According to r2SCAN+U, BaFe(SeO<sub>4</sub>)<sub>2</sub> in P-1 has a volume magnetization μ<sub>0M</sub> of 0.28 T. According to r2SCAN+rVV10, Ba<sub>6</sub>AuAs<sub>2</sub>N in P2<sub>1</sub>/c has an atomic volume of 34.9 Å3/atom. At the r²SCAN level, Sc<sub>8</sub>Si<sub>3</sub>Te<sub>4</sub>S in R-3m shows an ε<sub>2</sub> at 3 eV excluding the intraband (Drude) term of 9.7 and an ε<sub>2</sub> at 5 eV excluding the intraband (Drude) term of 7.4. At the r²SCAN level, Sr<sub>2</sub>HfSnO<sub>6</sub> in P2<sub>1</sub>/c shows a vibrational contribution to the free energy at 50 K of 57 meV atom⁻¹, a vibrational contribution to the free energy at 100 K of 55 meV atom⁻¹, a vibrational contribution to the free energy at 200 K of 44 meV atom⁻¹, a vibrational contribution to the free energy at 298 K of 24 meV atom⁻¹, a vibrational contribution to the free energy at 600 K of -74 meV atom⁻¹ and a vibrational contribution to the free energy at 1000 K of -261 meV atom⁻¹. According to r2SCAN+rVV10 shifted to the HSE06 gap, K<sub>2</sub>CuRhBr<sub>6</sub> in Fm-3m has a linear absorption coefficient (direct transitions, 589 nm) of 2.7 per μm and a limiting efficiency of a 0.5-micrometre-thick solar cell based on the direct absorption spectrum of 10.7 %. According to r²SCAN, Co<sub>5</sub>RhPt<sub>6</sub> in Immm has a Drude plasma frequency of 4.58 eV, a square root of the mean-square Fermi velocity of 4.74 ×10⁵ m/s, a λ × ρ<sub>0</sub> of 14.3 ×10⁻¹⁶ Ω m², a minimum plasma frequency of 3.96 eV, a Drude plasma energy (maximum over directions) of 5.07 eV and a product of bulk resistivity and mean free path (ρ<sub>0λ</sub>) along the optimal axis of 11.8 ×10⁻¹⁶ Ω m². At the r²SCAN level, CdI2-type HfSe<sub>2</sub> shows a hole Fröhlich mass of 0.65 m₀ and a Frohlich mass (electron) of 0.66 m₀. At the r2SCAN+rVV10 level, ZnZrTe<sub>3</sub> in P6<sub>3</sub>/mmc shows an atomic volume of 32.6 Å3/atom.